Calculated properties

MgHgSe2 (Pmn21) was studied in PET-OMAD-S (machine-learned potential), where its lowest optical phonon frequency at Γ (imaginary shown as negative) equals 15.39 cm-1.

Within PET-OMat-S+D3(BJ) (machine-learned potential), In4AlSb5 (I-4m2) (+1.5% shear strain between [110] and [001]) is found to have a lowest optical phonon frequency at Γ (imaginary shown as negative) of 26.55 cm-1.

Within r2SCAN meta-GGA, TiCs₂Br₄Cl₂ (I4/mmm, no. 139) is found to have a lowest optical phonon frequency at Γ (imaginary shown as negative) of 32.97 cm-1, an average ε_∞ of 3.357 and a zero-frequency electronic refractive index (directional average) of 1.832.

AuSeCl (P-1) was studied in DFT-LDA, where its lowest optical phonon frequency at Γ (imaginary shown as negative) equals 46.30 cm-1.

CuAu I (uniaxial [001] strain of -2.4%) was studied in HSE12, where its lowest optical phonon frequency at Γ (imaginary shown as negative) equals 138.0 cm-1.

Within WC, PdBa₂H₄ (I4/mmm, no. 139) is found to have a lowest optical phonon frequency at Γ (imaginary shown as negative) of 71.43 cm-1.

Cu₂SrSiS₄ (I-42m, no. 121) was studied in HSE06 hybrid DFT, where its lowest optical phonon frequency at Γ (imaginary shown as negative) equals 56.16 cm-1.

Cd₃ScLuLa (I4/mmm, no. 139) was studied in r2SCAN meta-GGA, where its lowest optical phonon frequency at Γ (imaginary shown as negative) equals 34.65 cm-1.

Within GGA-PBEsol, β-lead(IV) oxide (P4₂/mnm, no. 136) (+2.4% (100) biaxial strain, out-of-plane dimension fixed) is found to have a lowest optical phonon frequency at Γ (imaginary shown as negative) of 72.14 cm-1.

Within r²SCAN+D3(BJ), LiNaK₂SSe (Pmm2, no. 25) ((100)-plane biaxial strain: +1%) is found to have a lowest optical phonon frequency at Γ (imaginary shown as negative) of 76.67 cm-1, an average ε_∞ of 3.466 and a zero-frequency electronic refractive index (directional average) of 1.862.

TCNE (C₆N₄) (P2₁/c, no. 14) (under 1 GPa pressure) was studied in HSE06+D3(BJ), where its lowest optical phonon frequency at Γ (imaginary shown as negative) equals 43.21 cm-1.

HgPb₂ZnS₄ (P-42m, no. 111) (at the lattice parameters of ZnCd₂HgS₄) was studied in PET-OMat-S (machine-learned potential), where its lowest optical phonon frequency at Γ (imaginary shown as negative) equals -61.81 cm-1.

Within GGA-PBEsol, platinum digermanide (PtGe₂) (Fm-3m, no. 225) is found to have a lowest optical phonon frequency at Γ (imaginary shown as negative) of 164.6 cm-1 and a 300 K electron mean free path of 6.161 nm.

AlLiSe₂O₈ (C2/m, no. 12) was studied in GGA-PBEsol, where its lowest optical phonon frequency at Γ (imaginary shown as negative) equals 104.8 cm-1, its average ε_∞ equals 3.086 and its zero-frequency electronic refractive index (directional average) equals 1.757.

Within GGA-PBEsol, Au3Ag4 (Immm) (+3.6% uniaxial strain along [010]) is found to have a lowest optical phonon frequency at Γ (imaginary shown as negative) of 30.13 cm-1.

AlGaCuTi (Pmmm, no. 47) (at the lattice parameters of HfCuGaAl) was studied in GGA-PBEsol, where its lowest optical phonon frequency at Γ (imaginary shown as negative) equals 105.8 cm-1, its λ_ep equals 0.235 and its 300 K electron mean free path equals 9.453 nm.

Ga₆Ag₅Mg (C2/m, no. 12) was studied in PET-OMAD-S (machine-learned potential), where its lowest optical phonon frequency at Γ (imaginary shown as negative) equals 47.38 cm-1.

Within r2SCAN meta-GGA, CdSr₂Se₂F₂ (P-4m2, no. 115) is found to have a lowest optical phonon frequency at Γ (imaginary shown as negative) of 61.02 cm-1, an average ε_∞ of 4.435 and a zero-frequency electronic refractive index (directional average) of 2.106.

Within r2SCAN meta-GGA, RhPt₃ (Pm-3m, no. 221) is found to have a lowest optical phonon frequency at Γ (imaginary shown as negative) of 126.2 cm-1.

Within r2SCAN meta-GGA, BiTlAg₂Cl₆ (R3, no. 146) ((0001)-plane biaxial strain: +1%) is found to have a lowest optical phonon frequency at Γ (imaginary shown as negative) of 33.78 cm-1, an average ε_∞ of 3.947, a zero-frequency electronic refractive index (directional average) of 1.987 and an optical birefringence (extraordinary minus ordinary) of -0.048.

In4Al2As3Sb3 (P3m1) was studied in MACE-MPA-0 (machine-learned potential), where its lowest optical phonon frequency at Γ (imaginary shown as negative) equals 24.40 cm-1.

Within r2SCAN meta-GGA, SnTlRh₂Ca (I4mm, no. 107) (under 5 GPa pressure) is found to have a lowest optical phonon frequency at Γ (imaginary shown as negative) of 62.78 cm-1.

NaICl2 (C2/c) was studied in MACE-MPA-0 (machine-learned potential), where its lowest optical phonon frequency at Γ (imaginary shown as negative) equals 34.53 cm-1.

Zr₂N₂O (C2/m, no. 12) was studied in GGA-PBEsol, where its lowest optical phonon frequency at Γ (imaginary shown as negative) equals 131.3 cm-1.